compound; symmetry; system; method; remark; result
Mg2C3; Pnnm; -; PBEsol+D3; -; mh* (harmonic average over directions) 1.211 mₑ
Zn3Be2S2Se3; No. 160; -; r²SCAN; -; mh* (harmonic average over directions) 0.404 mₑ
Sn4TeS7; P3m1; +3% biaxial strain in the (0001) plane; HSE06+D3(BJ); doubtful; mh* (harmonic average over directions) 3.837 mₑ
SnGaIO6; No. 149; -; r2SCAN+rVV10; -; mh* (harmonic average over directions) 0.514 mₑ
Mg3Cd3SeSTe4; Cm; 1 + 1 superlattice; r²SCAN; -; mh* (harmonic average over directions) 0.372 mₑ
In2Si2TeS5; No. 8; -; r2SCAN+D3(BJ); -; "mh* (harmonic average over directions) 0.860 mₑ; highest Gamma-point phonon wavenumber of the calculated cell 572.9 cm^-1; mixing enthalpy with respect to P-31m InSiTe3 and P-31m InSiS3 15.93 meV/atom"
ZnAg2SiS4; No. 82; -; mTASK; -; mh* (harmonic average over directions) 1.019 mₑ
Al4Cu2AsPSe4; No. 21; -; rSCAN; -; mh* (harmonic average over directions) 0.493 mₑ
SbScO3; No. 160; -; PBEsol; -; "mh* (harmonic average over directions) 1.667 mₑ; Voigt–Reuss–Hill shear modulus 34.34 GPa; Young's modulus E in the Hill approximation 90.96 GPa; median optical transition energy 6.570 eV; Poisson's ratio (Voigt–Reuss–Hill average) 0.325"
Al5PAs2Sb2; Imm2; -; PBEsol; -; "mh* (harmonic average over directions) 0.222 mₑ; Voigt–Reuss–Hill shear modulus 35.22 GPa; Young's modulus E in the Hill approximation 89.71 GPa; Poisson's ratio (Voigt–Reuss–Hill average) 0.273; empirical-model Hv 5.319 GPa"
strontium metavanadate; No. 12; -; r2SCAN+D3(BJ); -; mh* (harmonic average over directions) 1.599 mₑ
Al2InNP2; No. 44; -; r²SCAN; doubtful; mh* (harmonic average over directions) 0.329 mₑ